Computed values

According to r²SCAN+D3(BJ), Y2GeBr2 (space group P-3m1) has a unit cell volume (5 atoms) of 143.8 Å³. At the DFT (r2SCAN) level, Hf2Zr5B4N4 (space group R3m) shows a unit cell volume (hexagonal axes) of 545.9 Å³ and a number of atoms in the cell of 45. According to DFT (r2SCAN), Cu₂HgSiTe₄ (space group #31) has a cell volume V of 448.1 Å³ and a number of formula units Z of 2. At the DFT (r2SCAN) level, NaTc₃P₂ (space group #12) shows a volume of the conventional unit cell (24 atoms) of 407.0 Å³. According to hybrid DFT (HSE06), perovskite cadmium titanate (space group #62) has a unit cell volume of 218.0 Å³ and a number of atoms in the cell of 20. At the hybrid DFT (HSE06) level, calcium fluoroberyllate (space group #141) shows a unit cell volume of 292.3 Å³ and a number of formula units Z of 4. At the PBE+U level, BaSr₂Mn₆O₁₂ (space group #143) shows a cell volume V (Z = 1) of 257.0 Å³ and a volume per atom of 12.24 Å³. According to DFT-PBEsol, defect chalcopyrite cadmium thiogallate has a conventional cell volume of 309.9 Å³, a number of formula units Z of 2 and a volume per atom of 22.14 Å³.